First-principles data

Crystal	Space group	Case	Theory	Remark	Result	experiment
O₄OsV	I4₁md, No. 109	-	r2SCAN+U	-	mass per unit volume 8.16 g/cm^3	-
Fe₇Hf₂W metallic glass	-	-	r2SCAN	a learned potential made the glass	mass density ρm 10.966 g/cm^3; average coordination number 12.625; average distance between bonded atoms 2.725 angstrom; E_form 0.103 eV/atom	-
beta-Mg₂₄Y₅	-	-	r2SCAN	-	mass per unit volume 2.39 g/cm^3; energy above the convex hull of competing phases 10 meV atom⁻¹; cohesive energy Ec 2.19 eV/atom; density of states at the Fermi level 0.62 per eV per atom	-
Bi2O2S	Fmmm	-	HSE06	-	mass per unit volume 9.148 g/cm^3; mean NN distance 2.477 angstrom; average bond length from S to its 22 closest atoms 3.541 angstrom	-
Li₆O₁₆Zn₁₃	P4̄3n, No. 218	-	r2SCAN	-	mass per unit volume 5.01 g/cm^3; energy above the convex hull of competing phases 32 meV atom⁻¹; cohesive energy Ec 3.82 eV/atom	-
Pu2Si3	Fmmm	-	r2SCAN	-	mass per unit volume 8.62 g/cm^3; energy above the convex hull of competing phases 111 meV atom⁻¹; cohesive energy Ec 4.62 eV/atom; density of states at the Fermi level 0.58 per eV per atom	Pu2Si3 (pseudo AlB2 type, P6/mmm): density 8.77 g/cm³ (from X-ray cell)
Ag₃As₂	P2/m, No. 10	-	r2SCAN+rVV10	-	mass per unit volume 8.26 g/cm^3; energy above the convex hull of competing phases 18 meV atom⁻¹; cohesive energy Ec 3.11 eV/atom; density of states at the Fermi level 0.19 per eV per atom	-
Li2Ti5Se8	Cm	-	r2SCAN	-	mass per unit volume 5.04 g/cm^3; energy above the convex hull of competing phases 48 meV atom⁻¹; cohesive energy Ec 4.47 eV/atom; density of states at the Fermi level 0.22 per eV per atom	-
Bi₂In₂Tm₅	Cmce, No. 64	-	r2SCAN	-	mass per unit volume 9.83 g/cm^3; energy above the convex hull of competing phases -10 meV atom⁻¹; density of states at the Fermi level 0.48 per eV per atom	-
BiF₃O₃Rh₂	P31m, No. 157	-	r2SCAN+rVV10	-	mass per unit volume 7.15 g/cm^3; energy above the convex hull of competing phases 210 meV atom⁻¹; cohesive energy Ec 4.32 eV/atom	-
ZnCdCu4O6	Pmm2	-	PBEsol	-	mass per unit volume 6.715 g/cm^3; mean NN distance 1.936 angstrom; unit-cell edge length b 9.747 angstrom; average nearest-neighbor distance at the 6-coordinate Zn site 2.196 angstrom	-
GaNiO₆Si₂	R3, No. 146	-	r2SCAN	-	mass per unit volume 5.442 g/cm^3; mean NN distance 1.813 angstrom; lattice parameter along the a axis 4.849 angstrom; c-axis lattice parameter 12.61 angstrom; average nearest-neighbor distance at the 6-coordinate Si site 1.826 angstrom	-
amorphous Sb27Ge17Se56	-	-	r2SCAN+rVV10	a learned potential made the glass	dens. 5.00 g/cm^3	-
Ba₃O₄	C2/m, No. 12	-	r2SCAN	-	mass per unit volume 5.81 g/cm^3; energy above the convex hull of competing phases 4 meV atom⁻¹; cohesive energy Ec 4.96 eV/atom	-
amorphous Si75B13Al12 oxynitride with 16% N	-	-	r2SCAN+rVV10	a learned potential made the glass	mass density ρm 2.289 g/cm^3; tensile modulus 79.793 GPa; average cation coordination 3.864; average distance between bonded atoms 1.636 angstrom; E_form -2.562 eV/atom	-
a-Se-Ge-Sb-Si (23 at.% Ge, 18 at.% Sb and 18 at.% Si, balance Se)	-	-	r2SCAN+rVV10	a learned potential made the glass	dens. 4.39 g/cm^3	-
O₇TiW₂	P1̄, No. 2	-	r2SCAN+U+rVV10	-	mass per unit volume 7.80 g/cm^3	-
InRuSn₂	I4/mmm, No. 139	nonmagnetic calculation	r2SCAN	-	mass per unit volume 8.21 g/cm^3; cohesive energy Ec 3.87 eV/atom; density of states at the Fermi level 0.401 per eV per atom	-
NiSb2	Pa-3	no spin	r2SCAN+rVV10	-	mass per unit volume 8.24 g/cm^3; cohesive energy Ec 3.67 eV/atom; density of states at the Fermi level 0.292 per eV per atom	NiSb2 (nisbite, Pnnm): density 8 g/cm³ (calculated from X-ray cell)
CaZn₂	Fd3̄m, No. 227	-	r2SCAN	-	mass per unit volume 4.834 g/cm^3; mean NN distance 2.906 angstrom; lattice parameter along the a axis 7.772 angstrom; average nearest-neighbor distance at the 6-coordinate Zn site 2.748 angstrom	-
RbBaAg2Te4	I4mm	-	r2SCAN+rVV10	-	mass per unit volume 6.21 g/cm^3; energy above the convex hull of competing phases -4 meV atom⁻¹; cohesive energy Ec 3.29 eV/atom; density of states at the Fermi level 0.25 per eV per atom	-
O₂₈SSi₇Y₈	Cm, No. 8	-	r2SCAN0	-	mass per unit volume 4.11 g/cm^3; energy above the convex hull of competing phases 65 meV atom⁻¹	-
N₈Sc₄WZr₃	R3̄m, No. 166	-	r2SCAN	-	mass per unit volume 6.84 g/cm^3; cohesive energy Ec 6.83 eV/atom; density of states at the Fermi level 0.28 per eV per atom	-
O₆Si₂Zr	C2/c, No. 15	-	r2SCAN	-	mass per unit volume 3.50 g/cm^3; energy above the convex hull of competing phases 58 meV atom⁻¹; cohesive energy Ec 6.77 eV/atom	-
In₂O₆Ru	P2₁2₁2, No. 18	-	r2SCAN	-	mass per unit volume 6.46 g/cm^3; energy above the convex hull of competing phases 66 meV atom⁻¹; cohesive energy Ec 4.49 eV/atom; density of states at the Fermi level 0.21 per eV per atom	-
BaBi₂S₇Sc₂	R32, No. 155	-	HSE06	-	mass per unit volume 3.300 g/cm^3; mean NN distance 2.503 angstrom; lattice parameter along the a axis 6.888 angstrom; c-axis lattice parameter 31.95 angstrom; average nearest-neighbor distance at the 2-coordinate S site 2.467 angstrom	-
Cu₆Fe₂Pb₃S₁₂Zn	I4̄, No. 82	-	r2SCAN	-	mass per unit volume 5.23 g/cm^3; energy above the convex hull of competing phases 97 meV atom⁻¹; cohesive energy Ec 3.67 eV/atom; density of states at the Fermi level 0.29 per eV per atom	-
amorphous zirconium lutetium oxide (Zr₀.₉₅Lu₀.₀₅O₁.₉₇₅)	-	-	r2SCAN+rVV10	a learned potential made the glass	mass density ρm 5.595 g/cm^3; tensile modulus 127.907 GPa; average cation coordination 6.468; average distance between bonded atoms 2.140 angstrom; E_form -3.660 eV/atom	-
Nb₂SbTi₃	C222, No. 21	-	r2SCAN	-	mass per unit volume 6.98 g/cm^3; energy above the convex hull of competing phases 8 meV atom⁻¹; cohesive energy Ec 5.20 eV/atom; density of states at the Fermi level 1.10 per eV per atom	-
HPtSc	P4/mmm, No. 123	-	PBEsol	-	mass per unit volume 10.74 g/cm^3; energy above the convex hull of competing phases 122 meV atom⁻¹; density of states at the Fermi level 0.54 per eV per atom	-
Pd12Te	R-3	-	PBEsol	-	mass per unit volume 12.00 g/cm^3; energy above the convex hull of competing phases -6 meV atom⁻¹; density of states at the Fermi level 1.45 per eV per atom	-
Co₆Ir	P6₃/m, No. 176	-	r2SCAN	-	mass per unit volume 11.44 g/cm^3; cohesive energy Ec 5.05 eV/atom; density of states at the Fermi level 0.74 per eV per atom	-